First-principles data

C₁₂H₈CoN₂O₆ (space group C2/c) | r²SCAN+rVV10 | V_zz at the N nucleus 4.42 ×10²¹ V/m² | (V_xx − V_yy)/V_zz at the N site 0.30 | N quadrupolar coupling magnitude 2.18 MHz | highest nuclear quadrupole resonance frequency of nitrogen 1.80 MHz | V_zz at the Co nucleus -10.5 ×10²¹ V/m² | (V_xx − V_yy)/V_zz at the Co site 0.31
SrV2As2 (space group I4/mmm) | DFT-r2SCAN | real part of the dielectric function at 633 nm 3.6 | imaginary part of the relative permittivity at 633 nm 11